Task: estimate the r2SCAN result for FeCo7 in P4/mmm (remark: metallic, and in good metals electrons carry most of the heat).
Answer: B/G 2.31, P-wave velocity V_P 6.07 km s⁻¹, speed of sound (transverse waves) 3.18 km s⁻¹, average acoustic velocity 3.55 km s⁻¹, Debye temperature T_D 477 K and minimal lattice thermal conductivity (k_min) 1.4 W m-1 K-1

Q: What does r2SCAN give for La2MnPt3Si4 in P-4m2 (remark: metallic, and in good metals electrons carry most of the heat)?
A: The B/G is 2.06, the P-wave velocity V_P is 4.85 km s⁻¹, the speed of sound (transverse waves) is 2.63 km s⁻¹, the average acoustic velocity is 2.93 km s⁻¹, the Debye temperature T_D is 331 K and the minimal lattice thermal conductivity (k_min) is 0.81 W m-1 K-1.

Task: estimate the r2SCAN result for CaFe2AsN in Cmcm (remark: metallic, and in good metals electrons carry most of the heat).
Answer: B/G 1.51, P-wave velocity V_P 6.00 km s⁻¹, speed of sound (transverse waves) 3.56 km s⁻¹, average acoustic velocity 3.94 km s⁻¹, Debye temperature T_D 483 K and minimal lattice thermal conductivity (k_min) 1.2 W m-1 K-1

Task: estimate the r2SCAN+rVV10 result for C9H11Cu2N15 in P-1.
Answer: B/G 2.58, P-wave velocity V_P 3.93 km s⁻¹, speed of sound (transverse waves) 1.98 km s⁻¹, average acoustic velocity 2.22 km s⁻¹, Debye temperature T_D 304 K and minimal lattice thermal conductivity (k_min) 0.92 W m-1 K-1

Task: estimate the r2SCAN result for ZrSiSb in P4/nmm (remark: metallic, and in good metals electrons carry most of the heat).
Answer: B/G 1.28, P-wave velocity V_P 5.92 km s⁻¹, speed of sound (transverse waves) 3.67 km s⁻¹, average acoustic velocity 4.04 km s⁻¹, Debye temperature T_D 441 K and minimal lattice thermal conductivity (k_min) 0.99 W m-1 K-1

Task: estimate the r2SCAN result for CaSc5Al3 in P63/mcm (remark: metallic, and in good metals electrons carry most of the heat).
Answer: B/G 1.34, P-wave velocity V_P 6.68 km s⁻¹, speed of sound (transverse waves) 4.08 km s⁻¹, average acoustic velocity 4.51 km s⁻¹, Debye temperature T_D 477 K and minimal lattice thermal conductivity (k_min) 1.0 W m-1 K-1

Q: What does r2SCAN give for Ca3Al2N4 in P212121?
A: The B/G is 1.54, the P-wave velocity V_P is 8.37 km s⁻¹, the speed of sound (transverse waves) is 4.93 km s⁻¹, the average acoustic velocity is 5.47 km s⁻¹, the Debye temperature T_D is 682 K and the minimal lattice thermal conductivity (k_min) is 1.8 W m-1 K-1.

Task: estimate the r2SCAN+U+rVV10 result for Cs3FeBr5 in I4/mcm.
Answer: B/G 1.73, P-wave velocity V_P 2.46 km s⁻¹, speed of sound (transverse waves) 1.41 km s⁻¹, average acoustic velocity 1.56 km s⁻¹, Debye temperature T_D 138 K and minimal lattice thermal conductivity (k_min) 0.26 W m-1 K-1

Q: What does r2SCAN give for Sr2CoScPO3 in P4/nmm (remark: metallic, and in good metals electrons carry most of the heat)?
A: The B/G is 1.79, the P-wave velocity V_P is 6.17 km s⁻¹, the speed of sound (transverse waves) is 3.49 km s⁻¹, the average acoustic velocity is 3.88 km s⁻¹, the Debye temperature T_D is 465 K and the minimal lattice thermal conductivity (k_min) is 1.2 W m-1 K-1.

Q: What does r2SCAN give for LaMgNi2P2 in P-3m1 (remark: metallic, and in good metals electrons carry most of the heat)?
A: The B/G is 2.07, the P-wave velocity V_P is 5.62 km s⁻¹, the speed of sound (transverse waves) is 3.04 km s⁻¹, the average acoustic velocity is 3.40 km s⁻¹, the Debye temperature T_D is 401 K and the minimal lattice thermal conductivity (k_min) is 1.0 W m-1 K-1.

Task: estimate the r2SCAN result for Ag5ZnAl6 in C2/m (remark: metallic, and in good metals electrons carry most of the heat).
Answer: B/G 3.50, P-wave velocity V_P 4.58 km s⁻¹, speed of sound (transverse waves) 2.08 km s⁻¹, average acoustic velocity 2.35 km s⁻¹, Debye temperature T_D 276 K and minimal lattice thermal conductivity (k_min) 0.76 W m-1 K-1

Q: What does r2SCAN give for BaMg5Si3 in Cmcm?
A: The B/G is 1.44, the P-wave velocity V_P is 5.94 km s⁻¹, the speed of sound (transverse waves) is 3.57 km s⁻¹, the average acoustic velocity is 3.95 km s⁻¹, the Debye temperature T_D is 412 K and the minimal lattice thermal conductivity (k_min) is 0.90 W m-1 K-1.

Task: estimate the r2SCAN+rVV10 result for Ni3P2S8 in P-3m1.
Answer: B/G 1.83, P-wave velocity V_P 3.63 km s⁻¹, speed of sound (transverse waves) 2.04 km s⁻¹, average acoustic velocity 2.27 km s⁻¹, Debye temperature T_D 246 K and minimal lattice thermal conductivity (k_min) 0.57 W m-1 K-1

Task: estimate the r2SCAN result for ordered Mg0.5Zn0.5ZrRh2 in R-3m (remark: metallic, and in good metals electrons carry most of the heat).
Answer: B/G 2.50, P-wave velocity V_P 5.46 km s⁻¹, speed of sound (transverse waves) 2.79 km s⁻¹, average acoustic velocity 3.12 km s⁻¹, Debye temperature T_D 371 K and minimal lattice thermal conductivity (k_min) 0.98 W m-1 K-1

Q: What does r2SCAN+U give for SrVMoO6 in P1?
A: The B/G is 2.27, the P-wave velocity V_P is 5.82 km s⁻¹, the speed of sound (transverse waves) is 3.07 km s⁻¹, the average acoustic velocity is 3.43 km s⁻¹, the Debye temperature T_D is 428 K and the minimal lattice thermal conductivity (k_min) is 1.2 W m-1 K-1.

Q: What does r2SCAN give for CaLa2Cu4Si4 in Immm (remark: metallic, and in good metals electrons carry most of the heat)?
A: The B/G is 1.77, the P-wave velocity V_P is 5.46 km s⁻¹, the speed of sound (transverse waves) is 3.10 km s⁻¹, the average acoustic velocity is 3.45 km s⁻¹, the Debye temperature T_D is 384 K and the minimal lattice thermal conductivity (k_min) is 0.91 W m-1 K-1.

Q: What does r2SCAN+rVV10 give for Sr2ZnSnN in P21/m (remark: metallic, and in good metals electrons carry most of the heat)?
A: The B/G is 1.79, the P-wave velocity V_P is 4.12 km s⁻¹, the speed of sound (transverse waves) is 2.33 km s⁻¹, the average acoustic velocity is 2.59 km s⁻¹, the Debye temperature T_D is 263 K and the minimal lattice thermal conductivity (k_min) is 0.57 W m-1 K-1.

Task: estimate the r2SCAN result for Zn3Al12Ge in P4/mmm (remark: metallic, and in good metals electrons carry most of the heat).
Answer: B/G 3.12, P-wave velocity V_P 5.66 km s⁻¹, speed of sound (transverse waves) 2.68 km s⁻¹, average acoustic velocity 3.02 km s⁻¹, Debye temperature T_D 358 K and minimal lattice thermal conductivity (k_min) 0.97 W m-1 K-1

Q: What does r2SCAN+rVV10 give for C20H20N6NiO10 in P-1?
A: The B/G is 3.45, the P-wave velocity V_P is 4.04 km s⁻¹, the speed of sound (transverse waves) is 1.85 km s⁻¹, the average acoustic velocity is 2.08 km s⁻¹, the Debye temperature T_D is 296 K and the minimal lattice thermal conductivity (k_min) is 0.98 W m-1 K-1.

Task: estimate the r2SCAN result for Ti2VGe2 in P4/mbm (remark: metallic, and in good metals electrons carry most of the heat).
Answer: B/G 1.44, P-wave velocity V_P 6.52 km s⁻¹, speed of sound (transverse waves) 3.91 km s⁻¹, average acoustic velocity 4.33 km s⁻¹, Debye temperature T_D 518 K and minimal lattice thermal conductivity (k_min) 1.3 W m-1 K-1

Q: What does r2SCAN+rVV10 give for GeSe in R-3m?
A: The B/G is 1.50, the P-wave velocity V_P is 3.41 km s⁻¹, the speed of sound (transverse waves) is 2.03 km s⁻¹, the average acoustic velocity is 2.25 km s⁻¹, the Debye temperature T_D is 233 K and the minimal lattice thermal conductivity (k_min) is 0.50 W m-1 K-1.

Q: What does r2SCAN give for Sr3Ga2Sn2 in Immm (remark: metallic, and in good metals electrons carry most of the heat)?
A: The B/G is 1.38, the P-wave velocity V_P is 4.00 km s⁻¹, the speed of sound (transverse waves) is 2.43 km s⁻¹, the average acoustic velocity is 2.69 km s⁻¹, the Debye temperature T_D is 255 K and the minimal lattice thermal conductivity (k_min) is 0.50 W m-1 K-1.

Q: What does r2SCAN give for Ca2Rh3In in R-3m (remark: metallic, and in good metals electrons carry most of the heat)?
A: The B/G is 2.52, the P-wave velocity V_P is 4.81 km s⁻¹, the speed of sound (transverse waves) is 2.45 km s⁻¹, the average acoustic velocity is 2.75 km s⁻¹, the Debye temperature T_D is 306 K and the minimal lattice thermal conductivity (k_min) is 0.76 W m-1 K-1.

Q: What does r2SCAN give for CoPt2Al4 in R-3m (remark: metallic, and in good metals electrons carry most of the heat)?
A: The B/G is 1.81, the P-wave velocity V_P is 5.51 km s⁻¹, the speed of sound (transverse waves) is 3.10 km s⁻¹, the average acoustic velocity is 3.45 km s⁻¹, the Debye temperature T_D is 420 K and the minimal lattice thermal conductivity (k_min) is 1.1 W m-1 K-1.

Q: What does r2SCAN give for Y2Mn2Ge2C in C2/m (remark: metallic, and in good metals electrons carry most of the heat)?
A: The B/G is 1.59, the P-wave velocity V_P is 5.35 km s⁻¹, the speed of sound (transverse waves) is 3.13 km s⁻¹, the average acoustic velocity is 3.47 km s⁻¹, the Debye temperature T_D is 400 K and the minimal lattice thermal conductivity (k_min) is 0.97 W m-1 K-1.

Task: estimate the r2SCAN+rVV10 result for Ca4Bi2Sb in I-42d (remark: metallic, and in good metals electrons carry most of the heat).
Answer: B/G 2.09, P-wave velocity V_P 3.51 km s⁻¹, speed of sound (transverse waves) 1.90 km s⁻¹, average acoustic velocity 2.12 km s⁻¹, Debye temperature T_D 201 K and minimal lattice thermal conductivity (k_min) 0.41 W m-1 K-1

Task: estimate the r2SCAN result for Sr2As6O11 in P1.
Answer: B/G 1.77, P-wave velocity V_P 3.72 km s⁻¹, speed of sound (transverse waves) 2.11 km s⁻¹, average acoustic velocity 2.35 km s⁻¹, Debye temperature T_D 278 K and minimal lattice thermal conductivity (k_min) 0.70 W m-1 K-1

Task: estimate the r2SCAN result for BaMnRuP2 in I-4m2 (remark: metallic, and in good metals electrons carry most of the heat).
Answer: B/G 1.73, P-wave velocity V_P 4.98 km s⁻¹, speed of sound (transverse waves) 2.85 km s⁻¹, average acoustic velocity 3.17 km s⁻¹, Debye temperature T_D 349 K and minimal lattice thermal conductivity (k_min) 0.82 W m-1 K-1

Task: estimate the r2SCAN result for ordered NiSe0.5S0.5 in Cmm2 (remark: metallic, and in good metals electrons carry most of the heat).
Answer: B/G 2.24, P-wave velocity V_P 3.73 km s⁻¹, speed of sound (transverse waves) 1.97 km s⁻¹, average acoustic velocity 2.21 km s⁻¹, Debye temperature T_D 254 K and minimal lattice thermal conductivity (k_min) 0.64 W m-1 K-1

Task: estimate the r2SCAN result for Ca2Ag2Zn15 in R-3m (remark: metallic, and in good metals electrons carry most of the heat).
Answer: B/G 1.88, P-wave velocity V_P 4.48 km s⁻¹, speed of sound (transverse waves) 2.50 km s⁻¹, average acoustic velocity 2.78 km s⁻¹, Debye temperature T_D 328 K and minimal lattice thermal conductivity (k_min) 0.83 W m-1 K-1

Task: estimate the r2SCAN result for HfZr2Rh3 in Immm (remark: metallic, and in good metals electrons carry most of the heat).
Answer: B/G 2.86, P-wave velocity V_P 5.02 km s⁻¹, speed of sound (transverse waves) 2.45 km s⁻¹, average acoustic velocity 2.76 km s⁻¹, Debye temperature T_D 314 K and minimal lattice thermal conductivity (k_min) 0.81 W m-1 K-1

Task: estimate the r2SCAN result for YAuIn2 in I4/mmm (remark: metallic, and in good metals electrons carry most of the heat).
Answer: B/G 2.23, P-wave velocity V_P 3.55 km s⁻¹, speed of sound (transverse waves) 1.88 km s⁻¹, average acoustic velocity 2.10 km s⁻¹, Debye temperature T_D 220 K and minimal lattice thermal conductivity (k_min) 0.50 W m-1 K-1